* Cd3BeTe4 in I-42m: HSEsol total magnetic moment 0.00 μB/formula unit
* cubic NbIrTiAl in F-43m: r2SCAN+SOC (remark: not the ground state) total magnetic moment 2.92 μB/formula unit
* tetragonal NaTlCu2F8 in I422: r²SCAN total magnetic moment 0.00 μB/formula unit
* rhombohedral TlCoS2 in R-3m: r²SCAN total magnetic moment 0.00 μB/formula unit
* rhombohedral AuSn2P2 in R-3m: r²SCAN total magnetic moment 0.00 μB/formula unit
* Mn5HgSe3Te3 in P3m1: r²SCAN (remark: another spin order may be lower) total magnetic moment 24.97 μB/formula unit
* monoclinic BeB10C4 in C2: r²SCAN total magnetic moment 0.00 μB/formula unit
* trigonal Na2Li3Hg2Bi5 in P3m1: r2SCAN+rVV10 total magnetic moment 0.00 μB/formula unit